DFT results

Calculations on K3FeO5 (space group I4/mcm) with r²SCAN yield a cell volume V of 599.4 Å³, a number of atoms in the cell of 36 and a volume per atom of 16.65 Å³.
Calculations on NiGa2S4 (space group P-3m1) with PBE+D3(BJ) (remark: not the ground state) yield a cell volume V of 135.7 Å³ and a number of formula units Z of 1.
Calculations on HfScZn2 (space group Fm-3m) with LDA yield a cell volume V (Z = 4) of 270.5 Å³.
With SevenNet-l3i5 (machine-learned potential), we obtain for Ru2O3 (space group C2/c) a cell volume V (20 atoms) of 211.0 Å³.